Computed values

With GGA-PBEsol, we obtain for NbV₂TiO₈ (Pm) a cell volume V (Z = 1) of 196.9 Å³ and a volume per atom of 16.41 Å³. With vdW-DF-C09, we obtain for CoMo₃ (P4/mmm) a cell volume V (4 atoms) of 57.18 Å³ and a volume per atom of 14.29 Å³. Calculations on InSb₂Ga₃N₆ (P31m) with PET-OMat-S (machine-learned potential) yield a cell volume V of 178.4 Å³, a number of atoms in the cell of 12 and a volume per atom of 14.87 Å³. With GGA-PBEsol, we obtain for MoTa₂O₆ (P-31m) (remark: doubtful) a cell volume V of 102.9 Å³, a number of atoms in the cell of 9 and a volume per atom of 11.43 Å³. With SevenNet-0 (machine-learned potential), we obtain for UPb2 (Cmmm) a cell volume V (Z = 4) of 336.6 Å³ and a volume per atom of 28.05 Å³. Calculations on rock-salt lanthanum antimonide (Fm-3m) with HSE06 hybrid DFT yield a cell volume V (8 atoms) of 278.8 Å³. Calculations on MoWSe₂S₂ (P-6m2) with HSE06+D3 yield a cell volume V of 107.7 Å³ and a number of formula units Z of 1. With MACE-MPA-0 (machine-learned potential), we obtain for Al₆CuAg₃ (P3m1) a cell volume V (Z = 1) of 175.0 Å³. Calculations on LiYTe2 (P-3m1) with rSCAN yield a cell volume V of 115.4 Å³, a number of atoms in the cell of 4 and a volume per atom of 28.86 Å³. With r2SCAN meta-GGA, we obtain for CdGeO3 (C2/c) a cell volume V (Z = 8) of 520.9 Å³ and a volume per atom of 13.02 Å³. With LAK, we obtain for VTa2Si6 (Fmmm) a cell volume V (36 atoms) of 508.7 Å³ and a volume per atom of 14.13 Å³. With SevenNet-0 (machine-learned potential), we obtain for Al₄NiTi (F222) a cell volume V of 349.9 Å³ and a number of formula units Z of 4. Calculations on CoCs₆Se₂Br₅ (I-4m2) with r2SCAN meta-GGA yield a cell volume V of 1020 Å³ and a number of atoms in the cell of 28. Calculations on FeMn₃ (I4/mmm) with GGA-PBEsol (remark: doubtful) yield a cell volume V of 167.8 Å³ and a number of atoms in the cell of 16. Calculations on Ta₃CS₂ (Amm2) with r2SCAN meta-GGA yield a cell volume V (Z = 4) of 374.3 Å³. Calculations on Sn₂Bi₂S₅ (Pnma) with r2SCAN+rVV10 yield a cell volume V (36 atoms) of 900.4 Å³ and a volume per atom of 25.01 Å³.